r2SCAN+rVV10 run on C12H22ClNO4 (space group P2_1, No. 4) finished: band-gap shift per unit pressure = -84.6 meV/GPa, calculated dE_g/d ln V = 1.25 eV, bulk modulus −V(∂P/∂V) = 14.8 GPa
r2SCAN+rVV10 run on C12H10I3N2Sb (space group P-1, No. 2) finished: band-gap shift per unit pressure = -133 meV/GPa, calculated dE_g/d ln V = 1.50 eV, calculated dE_g^dir/d ln V = 1.27 eV, bulk modulus −V(∂P/∂V) = 11.3 GPa
r²SCAN run on Ba(O2)2 (space group C2) finished: band-gap shift per unit pressure = -26.7 meV/GPa, calculated dE_g/d ln V = 0.96 eV, calculated dE_g^dir/d ln V = 1.33 eV, logarithmic volume derivative of the magnetic moment = 0.20, bulk modulus −V(∂P/∂V) = 35.9 GPa
r²SCAN run on GaCrTi3Se8 (space group R3m) finished: band-gap shift per unit pressure = -17.3 meV/GPa, calculated dE_g/d ln V = 0.97 eV, calculated dE_g^dir/d ln V = 0.74 eV, logarithmic volume derivative of the magnetic moment = 0.50, bulk modulus −V(∂P/∂V) = 56.3 GPa
r2SCAN+rVV10 run on Ba2AgSb (barium silver antimonide) (space group Fm-3m, No. 225) finished: band-gap shift per unit pressure = -23.5 meV/GPa, calculated dE_g/d ln V = 0.78 eV, calculated dE_g^dir/d ln V = 0.90 eV, bulk modulus −V(∂P/∂V) = 33.0 GPa
r2SCAN+U run on Sr2CrMoO6 (strontium chromium molybdenum oxide) (space group C2/m, No. 12) finished: band-gap shift per unit pressure = -3.7 meV/GPa, calculated dE_g/d ln V = 0.66 eV, calculated dE_g^dir/d ln V = 0.66 eV, logarithmic volume derivative of the magnetic moment = 0.38, bulk modulus −V(∂P/∂V) = 178 GPa
r2SCAN+U run on manganous sulfate (space group Pmn2_1, No. 31) finished: band-gap shift per unit pressure = 7.1 meV/GPa, calculated dE_g/d ln V = -0.50 eV, calculated dE_g^dir/d ln V = -0.75 eV, logarithmic volume derivative of the magnetic moment = 0.03, bulk modulus −V(∂P/∂V) = 71.0 GPa
r2SCAN+rVV10 run on MoWTe3Se (space group P-6m2, No. 187) finished: band-gap shift per unit pressure = 39.5 meV/GPa, calculated dE_g/d ln V = -1.40 eV, calculated dE_g^dir/d ln V = -1.40 eV, bulk modulus −V(∂P/∂V) = 35.4 GPa
r²SCAN run on Nd2B8O15 (space group P2/c, No. 13) (remark: 4f levels left out) finished: band-gap shift per unit pressure = 16.1 meV/GPa, calculated dE_g/d ln V = -3.15 eV, calculated dE_g^dir/d ln V = -3.14 eV, bulk modulus −V(∂P/∂V) = 195 GPa
r2SCAN+rVV10 run on Ca2BaSbAs (space group P4mm, No. 99) finished: band-gap shift per unit pressure = -29.7 meV/GPa, calculated dE_g/d ln V = 0.81 eV, calculated dE_g^dir/d ln V = 0.82 eV, bulk modulus −V(∂P/∂V) = 27.3 GPa
r2SCAN+rVV10 run on C8H6CdClN3O3S (space group P2_1, No. 4) finished: band-gap shift per unit pressure = -48.3 meV/GPa, calculated dE_g/d ln V = 1.18 eV, calculated dE_g^dir/d ln V = 1.00 eV, bulk modulus −V(∂P/∂V) = 24.4 GPa
r2SCAN+U run on HfVO4 (hafnium vanadium oxide) (space group C2/m, No. 12) finished: band-gap shift per unit pressure = -14.1 meV/GPa, calculated dE_g/d ln V = 2.07 eV, logarithmic volume derivative of the magnetic moment = 0.42, bulk modulus −V(∂P/∂V) = 147 GPa
r2SCAN+rVV10 run on Ca5Bi3F (calcium bismuth fluoride) (space group I4/mcm, No. 140) finished: band-gap shift per unit pressure = 20.4 meV/GPa, calculated dE_g/d ln V = -0.83 eV, calculated dE_g^dir/d ln V = -0.83 eV, bulk modulus −V(∂P/∂V) = 40.7 GPa
r2SCAN+rVV10 run on brannerite-type MgV2O6 (space group C2/m) finished: band-gap shift per unit pressure = 62.3 meV/GPa, calculated dE_g/d ln V = -1.74 eV, calculated dE_g^dir/d ln V = 0.09 eV, bulk modulus −V(∂P/∂V) = 28.0 GPa
r2SCAN+rVV10 run on C5H9NS2 (space group P-1, No. 2) finished: band-gap shift per unit pressure = -125 meV/GPa, calculated dE_g/d ln V = 1.35 eV, calculated dE_g^dir/d ln V = 0.82 eV, bulk modulus −V(∂P/∂V) = 10.8 GPa
r²SCAN run on BiAlO3 (bismuth aluminum oxide) (space group R-3c, No. 167) finished: band-gap shift per unit pressure = 7.4 meV/GPa, calculated dE_g/d ln V = -1.47 eV, calculated dE_g^dir/d ln V = -0.42 eV, bulk modulus −V(∂P/∂V) = 198 GPa